{"compound": "SrB2P2O9", "space_group": "C2, monoclinic", "method": "r2SCAN meta-GGA", "cell volume V [Å³]": 323.4, "number of formula units Z": 2}
{"compound": "Tl5CuY", "space_group": "P4/mmm, tetragonal", "method": "mBEEF", "cell volume [Å³]": 175.0, "number of atoms in the cell": 7, "volume per atom [Å³]": 24.99}